DFT results

At the r²SCAN+rVV10 level, SnAu2SrSe4 [I222, No. 23] shows an E_above_hull of 54 meV/atom, an E_coh of 3.72 eV atom⁻¹, a crystallographic density D_x of 6.87 g/cm^3 and an energy of formation including the spin-orbit interaction of -0.724 eV atom⁻¹. According to r²SCAN+rVV10, C7H7N3O6 [P-1, No. 2] has an E_above_hull of 292 meV/atom, an E_coh of 4.89 eV atom⁻¹ and a crystallographic density D_x of 1.77 g/cm^3. According to r²SCAN+rVV10, TlGeBr3 [Pnma, No. 62] has an E_above_hull of 0.0 meV/atom, an E_coh of 2.92 eV atom⁻¹, a crystallographic density D_x of 5.79 g/cm^3 and an energy of formation including the spin-orbit interaction of -0.707 eV atom⁻¹. According to r²SCAN+rVV10, C16H16CuN2O5 [P-1, No. 2] has an E_above_hull of 183 meV/atom, an E_coh of 5.01 eV atom⁻¹ and a crystallographic density D_x of 1.69 g/cm^3. At the r²SCAN+rVV10 level, IrBrCl2 [Cm, No. 8] shows an E_above_hull of 13 meV/atom, an E_coh of 3.55 eV atom⁻¹, a crystallographic density D_x of 5.97 g/cm^3 and an energy of formation including the spin-orbit interaction of -0.635 eV atom⁻¹. At the r2SCAN meta-GGA level, NbCa3As3O [Pnma, No. 62] shows an E_above_hull of 0.0 meV/atom, an E_coh of 4.67 eV atom⁻¹ and a crystallographic density D_x of 3.85 g/cm^3. According to r2SCAN meta-GGA, BaMoON2 [C2221] has an E_above_hull of 0.0 meV/atom, an E_coh of 5.48 eV atom⁻¹ and a crystallographic density D_x of 6.41 g/cm^3. At the r²SCAN+rVV10 level, Cs2ZnC2O6 [R-3m, No. 166] shows an E_above_hull of 75 meV/atom, an E_coh of 4.97 eV atom⁻¹ and a crystallographic density D_x of 4.59 g/cm^3. At the r2SCAN meta-GGA level, VCu3Ba2S6 [C2/c, No. 15] shows an E_above_hull of 23 meV/atom, an E_coh of 4.44 eV atom⁻¹ and a crystallographic density D_x of 4.46 g/cm^3. According to r²SCAN+U, Ag2MnB2O6 [R-3, No. 148] has an E_above_hull of 45 meV/atom and a crystallographic density D_x of 5.57 g/cm^3. At the r²SCAN+rVV10 level, HgP2 [P63/mmc, No. 194] shows an E_above_hull of 38 meV/atom, an E_coh of 2.57 eV atom⁻¹, a crystallographic density D_x of 6.46 g/cm^3 and an energy of formation including the spin-orbit interaction of 0.054 eV atom⁻¹. According to r²SCAN+U, Y3Fe4CmO12 [Pm] has an E_above_hull of 3 meV/atom, a crystallographic density D_x of 6.75 g/cm^3, a total moment μ_tot of 7 μB per formula unit and an energy of formation including the spin-orbit interaction of -2.826 eV atom⁻¹.